Computed values

Q: What does DFT (r2SCAN) give for LiLu2O4Rb (Cmcm, orthorhombic)?
A: The electron effective mass is 0.70 m_0.